nickel vanadium oxide NiV2O6 in Amm2 | r2SCAN | cell volume (18 atoms) 256.3 Å³